r²SCAN+U predicts that GaTiV2O6 in R3 has an elastic constant (C15) of -16.7 GPa.
r2SCAN meta-GGA gives Ti4AuIn3 in P4/mmm, No. 123 an elastic constant (C11) of 193 GPa, an elastic constant (C12) of 57.3 GPa, an elastic constant (C13) of 75.7 GPa, an elastic constant (C33) of 175 GPa, an elastic constant (C44) of 84.0 GPa and an elastic constant (C66) of 43.7 GPa.
r2SCAN meta-GGA gives Sc3Rh2PdSn3 in P-62m, No. 189 an elastic constant (C11) of 209 GPa, an elastic constant (C12) of 102 GPa, an elastic constant (C13) of 98.3 GPa, an elastic constant (C33) of 130 GPa and an elastic constant (C44) of 67.1 GPa.
r2SCAN meta-GGA predicts that YZnAsO in R-3m, No. 166 has an elastic constant (C11) of 180 GPa, an elastic constant (C12) of 66.3 GPa, an elastic constant (C13) of 52.8 GPa, an elastic constant (C33) of 182 GPa, an elastic constant (C44) of 47.4 GPa and an elastic constant (C14) of -3.9 GPa.
r2SCAN meta-GGA gives Sr2Au3Ga4Si2 in Cmmm an elastic constant (C44) of 30.2 GPa, an elastic constant (C55) of 32.6 GPa and an elastic constant (C66) of 43.7 GPa.
r2SCAN meta-GGA predicts that Sr4Ga(CN2)N3 in P2_1/c, No. 14 has an elastic constant (C46) of -7.0 GPa.
r2SCAN meta-GGA gives LaAlGeO5 in C2/c, No. 15 (remark: elastically unstable) an elastic constant (C44) of -7.7 GPa, an elastic constant (C55) of 66.7 GPa, an elastic constant (C66) of 53.0 GPa, an elastic constant (C15) of 29.5 GPa, an elastic constant (C25) of 0.4 GPa and an elastic constant (C35) of 1.9 GPa.
r2SCAN meta-GGA gives Mg2MnVN4 in Pmn2_1, No. 31 an elastic constant (C11) of 252 GPa, an elastic constant (C12) of 118 GPa, an elastic constant (C13) of 119 GPa, an elastic constant (C22) of 224 GPa, an elastic constant (C23) of 122 GPa and an elastic constant (C33) of 124 GPa.